Computed values

[r2SCAN+U] MgMnO6Ti2 (R3, rhombohedral): mh (∥ ab) = 7.1 mₑ, effective mass of holes in the c direction = 5.1 mₑ
[r²SCAN] Ag3AsSe3 (R3c): mh (∥ ab) = 0.40 mₑ, effective mass of holes in the c direction = 0.94 mₑ